Computed values

Formula; Symmetry; Functional; Remark; Result
magnesium dibromide; P-3m1; PET-OMATPES (a learned potential that was trained on r²SCAN), at its own relaxed structure and not DFT's; -; volume of the conventional unit cell (3 atoms) 83.28 Å³
VZrCN; P4/nmm; r²SCAN; -; "cell volume 86.63 Å³; number of formula units Z 2; volume per atom 10.83 Å³"
B3Al4As6P; Imm2; GGA-PBEsol; -; "volume of the conventional unit cell (28 atoms) 512.6 Å³; volume per atom 18.31 Å³"
sillenite Bi12ZrO20; -; r²SCAN; -; "unit-cell volume 1082 Å³; number of formula units Z 2; volume per atom 16.40 Å³"
Sn2GeSeTe2; P-3m1; PET-OMat-S (machine-learned potential); -; unit cell volume (Z = 1) 174.9 Å³
SbSe2; P-3m1; rev-vdW-DF2; -; "cell volume V 77.27 Å³; number of formula units Z 1"
tetragonal tungsten silicide; -; r²SCAN; -; "volume of the unit cell (6 atoms) 80.40 Å³; volume per atom 13.40 Å³"
CaCu5-type lanthanum pentanickel; -; GGA-PBE; -; "unit cell volume 86.31 Å³; number of formula units Z 1"
Rb2Ca2Cl5Br; Cmmm; GGA-PBEsol; -; "unit-cell volume 622.2 Å³; number of atoms in the cell 20"
Gd3Sc5O12; Ia-3d; r²SCAN; -; "cell volume 2130 Å³; number of atoms in the cell 160"
La3Tl2Ga; P-3m1; GGA-PBEsol; doubtful: it relaxed to a cell whose proportions differ from the given one's by over 8%; unit cell volume (Z = 1) 172.1 Å³
CsLa(CO3)2; C2/c; r²SCAN; -; "unit cell volume 632.0 Å³; number of atoms in the cell 40"